{"formula": "Li2TaNbO6", "sg": "No. 146", "xc": "PBEsol", "cell volume V (hexagonal axes) [Å³]": 313.5, "number of formula units Z": 3, "volume per atom [Å³]": 10.45}
{"formula": "MgNi5As4", "sg": "No. 36", "xc": "r²SCAN+rVV10", "cell volume V (Z = 8) [Å³]": 1136}
{"formula": "Cu2SiSe3", "sg": "No. 14", "xc": "HSE06", "cell volume V [Å³]": 507.4, "number of formula units Z": 4, "volume per atom [Å³]": 21.14}
{"formula": "SrPd2As2", "sg": "I4/mmm", "xc": "PBE", "cell volume V (Z = 2) [Å³]": 204.5}
{"formula": "Ag2HfTeO6", "sg": "No. 225", "xc": "HSE06", "cell volume V [Å³]": 494.2, "number of atoms in the cell": 40, "volume per atom [Å³]": 12.36}
{"formula": "Na2CaS2", "sg": "No. 60", "xc": "r2SCAN", "cell volume V [Å³]": 506.6, "number of formula units Z": 4, "volume per atom [Å³]": 25.33}
{"formula": "TiSi5C6", "sg": "P3m1", "xc": "HSE06", "cell volume V (12 atoms) [Å³]": 128.5, "volume per atom [Å³]": 10.71}
{"formula": "K2CaZn2Te4", "sg": "C2/m", "xc": "MACE-MPA-0 (machine-learned potential)", "cell volume V (Z = 2) [Å³]": 615.5}
{"formula": "SbIn2Bi3", "sg": "No. 187", "xc": "PBE", "cell volume V [Å³]": 194.4, "number of atoms in the cell": 6, "volume per atom [Å³]": 32.40}
{"formula": "TiMn2Fe5", "sg": "No. 139", "xc": "r2SCAN", "remark": "doubtful: it relaxed to a cell whose proportions differ from the given one's by over 8%", "cell volume V (Z = 2) [Å³]": 209.6}
{"formula": "Sc2AgZn", "sg": "No. 63", "xc": "r2SCAN", "cell volume V [Å³]": 309.0, "number of formula units Z": 4}
{"formula": "SrSnP2O8", "sg": "C2/m", "xc": "PBEsol", "cell volume V (24 atoms) [Å³]": 319.5}
{"formula": "K2TaNbTe4", "sg": "No. 187", "xc": "r²SCAN+rVV10", "cell volume V [Å³]": 221.9, "number of atoms in the cell": 8}
{"formula": "lautite (CuAsS)", "xc": "SG4", "cell volume V [Å³]": 225.7, "number of atoms in the cell": 12, "volume per atom [Å³]": 18.81}
{"formula": "TaHfRu6", "sg": "No. 123", "xc": "r2SCAN", "cell volume V (Z = 1) [Å³]": 118.5}
{"formula": "Hg4SeS3", "sg": "Pmn21", "xc": "r2SCAN", "cell volume V [Å³]": 430.4, "number of formula units Z": 2}
{"formula": "CuGaI3Br", "sg": "No. 8", "xc": "PBE+D3(BJ)", "cell volume V (Z = 2) [Å³]": 353.3}
{"formula": "Nb2Ru3", "sg": "No. 139", "xc": "PET-OMat-S (machine-learned potential)", "cell volume V (Z = 2) [Å³]": 159.7}
{"formula": "YGa3As2N2", "sg": "No. 25", "xc": "PET-MAD-S 1.6 (machine-learned potential)", "cell volume V [Å³]": 142.7, "number of atoms in the cell": 8, "volume per atom [Å³]": 17.83}
{"formula": "In2RuMoSe6", "sg": "No. 14", "xc": "r²SCAN+rVV10", "cell volume V [Å³]": 1863, "number of atoms in the cell": 80, "volume per atom [Å³]": 23.29}
{"formula": "MnZn3", "sg": "No. 221", "xc": "PBEsol", "remark": "not the ground state", "cell volume V [Å³]": 52.15, "number of atoms in the cell": 4}
{"formula": "HfMoSi2C4", "sg": "No. 156", "xc": "PBEsol", "cell volume V (8 atoms) [Å³]": 96.92}
{"formula": "Al5NAs2P2", "sg": "No. 160", "xc": "PBEsol", "cell volume V (hexagonal axes) [Å³]": 577.4, "number of atoms in the cell": 30}
{"formula": "TlFeSe2", "sg": "No. 33", "xc": "r2SCAN", "cell volume V (16 atoms) [Å³]": 456.6, "volume per atom [Å³]": 28.54}